DFT results

At the DFT-r2SCAN level, D024 HfPd$_3$(10$\bar{1}$1) surface shows a surface energy γ of 2.05 J/m2.
According to DFT-HSE06, the $\mathrm{Si_{In}}$–$\mathrm{Zn_{In}}$ center in bixbyite In$_2$O$_3$ in Ia$\bar{3}$ has a binding energy E$_b$ for Fermi energy at mid-gap (energy cost of separating the pair) of 0.60 eV, a binding energy E$_b$ for Fermi energy at the conduction band edge (energy cost of separating the pair) of 0.60 eV and a binding energy E$_b$ for neutral defects (energy cost of separating the pair) of 2.39 eV.
According to DFT-r2SCAN, TbMo$_2$SbO$_9$ in C2/c has a principal component of the electric field gradient at the antimony site of -39.9 ×10²¹ V/m², a Sb quadrupolar asymmetry parameter η$_Q$ of 0.05, an abs(C$_Q$) for Sb of 524 MHz and a highest nuclear quadrupole resonance frequency of antimony of 157 MHz.
According to DFT-r2SCAN, Nb$_2$WGa$_2$ in P4/mbm has a first-neighbor distance r(Ga–Ga) of 2.44 Å, a d$_{NN}$(Nb–Ga) of 2.58 Å and a d$_{NN}$(W–Ga) of 2.66 Å.
At the r2SCAN+rVV10 with HSE06 band edges level, tetragonal Ta$_3$B$_2$(110) deposited on trigonal MgBr$_2$(0001) (remark: this method failed a lab check: a barrier's change between two metals on one substrate) shows an electron barrier height of 1.68 eV and a hole barrier height of 3.78 eV.
According to DFT-HSE06, Ru on Hf's site in amorphous HfO2 (mean over sites) (remark: this method missed its lab check; a learned potential made the glass) has a vertical (Franck–Condon) 0 → -1 transition level above the VBM of 3.69 eV, a vertical charge transition level below the CBM, charge 0 to -1 of 1.92 eV, a vertical (Franck–Condon) -1 → 0 transition level above the VBM of 1.63 eV, a vertical charge transition level below the CBM, charge -1 to 0 of 3.98 eV, a vertical (Franck–Condon) -1 → -2 transition level above the VBM of 4.54 eV and a vertical charge transition level below the CBM, charge -1 to -2 of 1.07 eV.
According to r2SCAN+U+rVV10, MnPuI6 in P-31m has a net spin moment of 0.00 μB per atom.
At the Boltzmann equation in r2SCAN level, BeCdSn$_2$P$_4$ in I$\bar{4}$ shows a fraction of the phonon thermal conductivity carried by interband tunneling at 300 K (r2SCAN BTE) of 0.28 %, a ratio of the largest to the smallest principal lattice thermal conductivity at 300 K calculated with r2SCAN of 1.08, a smallest principal value of the lattice thermal conductivity tensor at 300 K calculated with the r²SCAN functional of 17.21 W/(m·K), a mode-averaged phonon linewidth normalized by frequency at 300 K with the r2SCAN meta-GGA of 0.5 % and a BTE-calculated mean phonon thermal conductivity κ$_{ph}$ at 300 K using the r²SCAN functional of 18.16 W/(m·K).
At the DFT-r2SCAN level, VCo$_6$Ga in P4/mmm shows a principal component of the electric field gradient at the vanadium site of 0.22 ×10²¹ V/m², a V quadrupolar asymmetry parameter η$_Q$ of 0.00, an abs(C$_Q$) for V of 0.282 MHz, a highest nuclear quadrupole resonance frequency of vanadium of 0.060 MHz, a principal component of the electric field gradient at the gallium site of 0.47 ×10²¹ V/m² and a Ga quadrupolar asymmetry parameter η$_Q$ of 0.00.
At the N12 level, TaRuFeIn in F-43m (on the lattice of TaRuFeAl) shows a density of states N(E) averaged over approximately E$_F$ ± 0.2 eV of 0.177 states/eV per atom, an average band velocity magnitude at E$_F$ of 2.375 10⁵ m/s, an isotropic shear modulus μ (Hill approximation) of 145.1 GPa, an E$_{VRH}$ of 381.6 GPa, a c$_{11}$ of 520.0 GPa and a c$_{12}$ of 255.2 GPa.
At the r2SCAN+U level, 3R-CuGaO$_2$ shows a net spin moment of 0.00 μB per atom.
According to DFT-r2SCAN, La4In2S in C2/m has a calculated E$_g$ of 0.00 eV.
According to r2SCAN+rVV10, P42/nmc ZrO2(100) on Ia-3 In2O3(110) has a work of separation of 2.91 J/m2, a shortest interatomic distance across the interface of 2.09 Å and a potential step due to the interface dipole of -0.286 eV.
According to r2SCAN with HSE06's shift, non-crystalline Si$_{0.81}$B$_{0.19}$O$_x$ (remark: a learned potential made the glass) has a calculated Tauc band gap of 8.47 eV and a refractive index at a wavelength of 633 nm of 1.450.
At the PET-OMat-S (machine-learned potential) level, Sr$_2$MgAg in P4/mmm shows an atomic volume of 33.4 Å3/atom.
According to DFT-HSE06, a $\mathrm{Yb_{Ge}}$ center in GeS$_2$ in P4$_2$/nmc (remark: further charges may be stable) has an acceptor ionization energy (0/−) of 0.53 eV and a (0/−) defect level below the bottom of the conduction band of 1.73 eV.
According to DFT-r2SCAN, hcp Zr has an unscreened plasma energy of the conduction electrons of 4.08 eV, a minimum principal-axis bare plasma energy ħω_p,min of 3.96 eV, an energy of the lowest plasmon mode of 9.57 eV, a localised surface plasmon Q factor (−ε$_1$/ε$_2$) for 633 nm light of 0.15, a solar-weighted absorptance of an optically thick sample of 37 % and a luminous transmittance T$_{lum}$ for a 10 nm thin film of 15 %.
At the DFT-r2SCAN level, Ti$_2$FePdSb$_2$ in I$\bar{4}$2d shows a heat of formation of -0.58 eV atom⁻¹.
According to DFT-r2SCAN, Co$_5$Pt$_4$ in I4/mmm has a D(E$_F$) of 0.78 per eV per atom.
According to PET-OMat-S (machine-learned potential), Ti$_3$MoNi$_2$ in P4/mmm has a softest optical mode frequency at q = 0 (negative if unstable) of 89.72 cm⁻¹.
According to r2SCAN with HSE06 band edges, a $\mathrm{N_{i}}$ center in CaCN$_2$ in R$\bar{3}$m has an unpaired-electron count n$_{unp}$ at a net charge of +1 of 0.00, an unpaired-electron count n$_{unp}$ at a net charge of 0 of 1, an unpaired-electron count n$_{unp}$ at a net charge of -1 of 0.00, an unpaired-electron count n$_{unp}$ at a net charge of -2 of 1 and an unpaired-electron count n$_{unp}$ at a net charge of -3 of 0.00.
At the r2SCAN+rVV10 level, N$_2$S$_4$O$_2$ in P$\bar{1}$ shows an atomic volume of 18.1 Å3/atom.
At the r2SCAN+rVV10 level, Ba$_2$SrTe$_2$ in P4/mbm shows a 400–700 nm absorption cross section per volume of a sphere in water in the small-particle limit of 10 μm²/μm³ and a 700–1350 nm absorption cross section per volume of a sphere in water in the small-particle limit of 10 μm²/μm³.
At the r2SCAN + spin-orbit coupling level, BaSrVF$_6$ in P$\bar{3}$1c shows a total spin magnetisation (μ₀M_spin) of 0.21 T.